[r²SCAN+rVV10] In₂Sn₃Br₈ in C2/m: number of electrons in occupied 4p states per Br atom = 5.3, Br 4p-band center vs. VBM (occupied states) = -2.83 eV
[r2SCAN] Nb₅Ga₂As in I4/mcm: plasma energy ħω_p = 2.26 eV, rms band velocity at the Fermi level = 3.58 ×10⁵ m/s, ρ·λ = 37.3 ×10⁻¹⁶ Ω m², lowest Drude plasma frequency = 2.20 eV, plasma frequency along the direction where it is highest = 2.29 eV, resistivity–mean free path product along the best axis = 37.1 ×10⁻¹⁶ Ω m²